DFT (PBEsol) run on Rh2Mo (P2_1/m) finished: cell volume (6 atoms) = 83.75 Å³
DFT (r2SCAN) run on HfZr2TaC2N2 (Cmmm) finished: cell volume (16 atoms) = 190.6 Å³
WC run on Zr2N2S (I4/mmm) finished: cell volume (Z = 2) = 203.8 Å³
revPBE run on Sn3SiGe4 (P-43m) finished: cell volume = 231.9 Å³, number of formula units Z = 1
PET-OMat-S (machine-learned potential) run on Sb (P4/mmm) finished: cell volume (1 atom) = 29.62 Å³
BEEF-vdW run on Zr6TiSc (P-6m2) finished: cell volume (8 atoms) = 181.4 Å³
rev-vdW-DF2 run on Au2Li (R-3m) finished: cell volume (hexagonal axes, Z = 3) = 146.0 Å³
DFT (r2SCAN) run on Cs2AuBi (Cmcm) finished: cell volume = 2961 Å³, number of atoms in the cell = 64